Crystal & Symmetry & Method & Result \\
\hline
ZrNbGe & I4/mmm, No. 139 & DFT (r2SCAN) & shear modulus 67.7 GPa; Young's modulus E 177 GPa; Poisson's ratio ν 0.31; ρ 7.63 g/cm3; bulk modulus under hydrostatic loading 152 GPa; universal anisotropy index A^U 3.4 \\
SrSi2O5 & Cmce & DFT (r2SCAN) & shear modulus 82.5 GPa; Young's modulus E 206 GPa; Poisson's ratio ν 0.25; ρ 4.53 g/cm3; bulk modulus under hydrostatic loading 128 GPa; universal anisotropy index A^U 1.4 \\
NaSrTa$_{2}$O$_{6}$ & Cmmm, No. 65 & DFT (r2SCAN) & shear modulus 105 GPa; Young's modulus E 262 GPa \\
YZr5P6 & C2/m & DFT (r2SCAN) & shear modulus 79.3 GPa; Young's modulus E 198 GPa; Poisson's ratio ν 0.25; ρ 5.29 g/cm3; bulk modulus under hydrostatic loading 132 GPa; universal anisotropy index A^U 1.2 \\
BaSrAg$_{3}$ & Cmcm, No. 63 & DFT (r2SCAN) & shear modulus 15.4 GPa; Young's modulus E 40.0 GPa; Poisson's ratio ν 0.30; ρ 5.95 g/cm3; bulk modulus under hydrostatic loading 32.8 GPa; universal anisotropy index A^U 0.24 \\
WP & P4$_{2}$mc, No. 105 & DFT (r2SCAN) & shear modulus 145 GPa; Young's modulus E 367 GPa \\
Zr6RuGa2 & P-62m & DFT (r2SCAN) & shear modulus 52.3 GPa; Young's modulus E 136 GPa; Poisson's ratio ν 0.30; ρ 7.17 g/cm3; bulk modulus under hydrostatic loading 114 GPa; universal anisotropy index A^U 0.05 \\
Sr$_{2}$AuAs$_{2}$ & C2/m, No. 12 & r2SCAN+rVV10 & shear modulus 30.6 GPa; Young's modulus E 77.4 GPa; Poisson's ratio ν 0.27; ρ 6.61 g/cm3; bulk modulus under hydrostatic loading 53.7 GPa; universal anisotropy index A^U 0.73 \\
Zr$_{2}$Ni$_{3}$Al$_{5}$ & Cmc2$_{1}$, No. 36 & DFT (r2SCAN) & shear modulus 73.0 GPa; Young's modulus E 186 GPa; Poisson's ratio ν 0.27; ρ 5.43 g/cm3; bulk modulus under hydrostatic loading 136 GPa; universal anisotropy index A^U 0.35 \\
MoF$_{5}$ & C2/m, No. 12 & r2SCAN+U+rVV10 & shear modulus 24 GPa; Young's modulus E 58 GPa \\
BaMg$_{2}$Zn$_{2}$ & I4/mmm, No. 139 & DFT (r2SCAN) & shear modulus 14.2 GPa; Young's modulus E 37.5 GPa; Poisson's ratio ν 0.32; ρ 4.04 g/cm3; bulk modulus under hydrostatic loading 35.1 GPa; universal anisotropy index A^U 2.0 \\
Y4Ti3O12 & P-1 & DFT (r2SCAN) & shear modulus 60.2 GPa; Young's modulus E 158 GPa; Poisson's ratio ν 0.31; ρ 4.79 g/cm3; bulk modulus under hydrostatic loading 138 GPa; universal anisotropy index A^U 0.41 \\
Ga$_{10}$Si$_{2}$O$_{19}$ & Pm, No. 6 & DFT (r2SCAN) & shear modulus 49 GPa; Young's modulus E 127 GPa \\
TiVSbO6 & P42nm & r2SCAN+U & shear modulus 101 GPa; Young's modulus E 264 GPa \\
CaMg$_{4}$Ag$_{2}$ & P4$_{2}$/mnm, No. 136 & DFT (r2SCAN) & shear modulus 20 GPa; Young's modulus E 53 GPa \\
ordered Hg$_{0.5}$Zn$_{0.5}$Te & Pna2$_{1}$, No. 33 & r2SCAN+rVV10 & shear modulus 18.2 GPa; Young's modulus E 48.3 GPa; Poisson's ratio ν 0.33; ρ 6.94 g/cm3; bulk modulus under hydrostatic loading 47.3 GPa; universal anisotropy index A^U 0.32 \\
Ni$_{6}$CuSb & P-6m2, No. 187 & DFT (r2SCAN) & shear modulus 72.4 GPa; Young's modulus E 193 GPa; Poisson's ratio ν 0.33; ρ 9.55 g/cm3; bulk modulus under hydrostatic loading 191 GPa; universal anisotropy index A^U 0.21 \\
Fe$_{2}$TiSi & Cm, No. 8 & DFT (r2SCAN) & shear modulus 106 GPa; Young's modulus E 264 GPa \\
WRu$_{6}$Al$_{5}$ & Cmmm, No. 65 & DFT (r2SCAN) & shear modulus 128 GPa; Young's modulus E 326 GPa; Poisson's ratio ν 0.27; ρ 9.46 g/cm3; bulk modulus under hydrostatic loading 241 GPa; universal anisotropy index A^U 0.01 \\
Sc$_{2}$VRh$_{5}$B$_{2}$ & P4/mbm, No. 127 & DFT (r2SCAN) & shear modulus 98 GPa; Young's modulus E 254 GPa \\
Y6Fe3Ni & Cm & DFT (r2SCAN) & shear modulus 22 GPa; Young's modulus E 58 GPa \\
La6Ru2Au & C2/m & DFT (r2SCAN) & shear modulus 16.0 GPa; Young's modulus E 42.1 GPa; Poisson's ratio ν 0.32; ρ 8.07 g/cm3; bulk modulus under hydrostatic loading 37.6 GPa; universal anisotropy index A^U 0.63 \\
DyNi(SO₄)(OH)₃ & Pnma, orthorhombic & r2SCAN+U & shear modulus 42.4 GPa; Young's modulus E 109 GPa; Poisson's ratio ν 0.28; ρ 4.73 g/cm3; bulk modulus under hydrostatic loading 82.4 GPa; universal anisotropy index A^U 0.12 \\
MoRh$_{6}$Pt & P4/mmm, No. 123 & DFT (r2SCAN) & shear modulus 149 GPa; Young's modulus E 380 GPa; Poisson's ratio ν 0.28; ρ 13.4 g/cm3; bulk modulus under hydrostatic loading 283 GPa; universal anisotropy index A^U 0.29 \\